Calculated properties

Compound  Space group  Functional  Result
La2YRh4Ga3  P-4m2  r2SCAN  unscreened Drude ħω_p 2.98 eV; lowest bare plasma energy over all polarisations 2.83 eV; lowest volume plasmon energy E$_{p}$ 13.18 eV; percentage of solar radiation absorbed by an opaque slab 45 %; visible light transmittance of a 10 nm film 22 %; hyperbolic bandwidth 0.00 eV
Ba$_{2}$Pt$_{4}$CuAs$_{3}$  #115  r2SCAN  unscreened Drude ħω_p 3.96 eV; lowest bare plasma energy over all polarisations 3.11 eV; lowest volume plasmon energy E$_{p}$ 12.68 eV; percentage of solar radiation absorbed by an opaque slab 50 %; visible light transmittance of a 10 nm film 33 %; hyperbolic bandwidth 0.00 eV
Ca$_{2}$Ni$_{3}$PtAs$_{4}$  #115  r2SCAN  unscreened Drude ħω_p 3.81 eV; lowest bare plasma energy over all polarisations 3.46 eV; lowest volume plasmon energy E$_{p}$ 17.24 eV; −Re(ε)/Im(ε) at a wavelength of 633 nm 0.61; percentage of solar radiation absorbed by an opaque slab 41 %; visible light transmittance of a 10 nm film 45 %
Tb2Ru3Si5  Ibam  r2SCAN  unscreened Drude ħω_p 1.69 eV; lowest bare plasma energy over all polarisations 1.11 eV; lowest volume plasmon energy E$_{p}$ 19.03 eV; percentage of solar radiation absorbed by an opaque slab 52 %; visible light transmittance of a 10 nm film 28 %; hyperbolic bandwidth 0.00 eV
Ti$_{2}$RhIr$_{5}$  #38  r2SCAN  unscreened Drude ħω_p 4.59 eV; lowest bare plasma energy over all polarisations 4.47 eV; percentage of solar radiation absorbed by an opaque slab 38 %; visible light transmittance of a 10 nm film 10 %; hyperbolic bandwidth 0.00 eV; mean interband ε″ (800–2500 nm) 40
BaRh$_{3}$Si$_{2}$  #191  r2SCAN  unscreened Drude ħω_p 4.28 eV; lowest bare plasma energy over all polarisations 2.37 eV; lowest volume plasmon energy E$_{p}$ 12.07 eV; −Re(ε)/Im(ε) at a wavelength of 633 nm 0.18; percentage of solar radiation absorbed by an opaque slab 43 %; visible light transmittance of a 10 nm film 29 %
Zr$_{2}$RhSi  #38  r2SCAN  unscreened Drude ħω_p 3.79 eV; lowest bare plasma energy over all polarisations 3.09 eV; lowest volume plasmon energy E$_{p}$ 16.42 eV; −Re(ε)/Im(ε) at a wavelength of 633 nm 0.10; percentage of solar radiation absorbed by an opaque slab 42 %; visible light transmittance of a 10 nm film 21 %
TiNi$_{15}$Si$_{4}$  #123  r2SCAN  unscreened Drude ħω_p 1.82 eV; lowest bare plasma energy over all polarisations 1.39 eV; lowest volume plasmon energy E$_{p}$ 19.46 eV; −Re(ε)/Im(ε) at a wavelength of 633 nm 0.33; percentage of solar radiation absorbed by an opaque slab 35 %; visible light transmittance of a 10 nm film 17 %
SrRu2As2  I4/mmm  r2SCAN  unscreened Drude ħω_p 3.44 eV; lowest bare plasma energy over all polarisations 3.28 eV; lowest volume plasmon energy E$_{p}$ 17.71 eV; percentage of solar radiation absorbed by an opaque slab 54 %; visible light transmittance of a 10 nm film 30 %; hyperbolic bandwidth 0.00 eV
YNiCu2Zn  Imm2  r2SCAN  unscreened Drude ħω_p 5.44 eV; lowest bare plasma energy over all polarisations 4.54 eV; lowest volume plasmon energy E$_{p}$ 12.51 eV; −Re(ε)/Im(ε) at a wavelength of 633 nm 0.54; percentage of solar radiation absorbed by an opaque slab 31 %; visible light transmittance of a 10 nm film 28 %
CaCoC  #14  r2SCAN  unscreened Drude ħω_p 1.63 eV; lowest bare plasma energy over all polarisations 0.55 eV; lowest volume plasmon energy E$_{p}$ 11.46 eV; percentage of solar radiation absorbed by an opaque slab 53 %; visible light transmittance of a 10 nm film 33 %; hyperbolic bandwidth 0.00 eV
Ca2Mg2Zn15  R-3m  r2SCAN  unscreened Drude ħω_p 5.24 eV; lowest bare plasma energy over all polarisations 5.04 eV; lowest volume plasmon energy E$_{p}$ 11.88 eV; −Re(ε)/Im(ε) at a wavelength of 633 nm 0.48; percentage of solar radiation absorbed by an opaque slab 26 %; visible light transmittance of a 10 nm film 13 %
ScPdAg$_{2}$  #216  r2SCAN  unscreened Drude ħω_p 6.26 eV; lowest volume plasmon energy E$_{p}$ 2.00 eV; transparency window width above the plasmon energy 0.00 eV; −Re(ε)/Im(ε) at a wavelength of 633 nm 0.38; percentage of solar radiation absorbed by an opaque slab 34 %; visible light transmittance of a 10 nm film 57 %
YPt$_{7}$  #225  r2SCAN  unscreened Drude ħω_p 5.76 eV; lowest volume plasmon energy E$_{p}$ 22.66 eV; −Re(ε)/Im(ε) at a wavelength of 633 nm 0.84; percentage of solar radiation absorbed by an opaque slab 28 %; visible light transmittance of a 10 nm film 29 %; mean interband ε″ (800–2500 nm) 57
Ba$_{4}$PdPtCl$_{2}$  #10  r²SCAN+rVV10  unscreened Drude ħω_p 2.79 eV; lowest bare plasma energy over all polarisations 1.33 eV; lowest volume plasmon energy E$_{p}$ 1.41 eV; interband absorption edge 0.59 eV; transparency window width above the plasmon energy 0.00 eV; percentage of solar radiation absorbed by an opaque slab 70 %
Cr$_{3}$B$_{4}$  #71  r2SCAN  unscreened Drude ħω_p 2.87 eV; percentage of solar radiation absorbed by an opaque slab 42 %; visible light transmittance of a 10 nm film 22 %; mean interband ε″ (800–2500 nm) 45